First-principles data

crystal & symmetry & method & result \\
\hline
TiGaSb & P4/nmm & DFT-PBEsol & V/N 18.7 Å3/atom \\
Ru4VTi3 & Pmmm & DFT-r2SCAN & Ti–Ru nearest-neighbor distance 2.61 Å; V–Ru nearest-neighbor distance 2.62 Å \\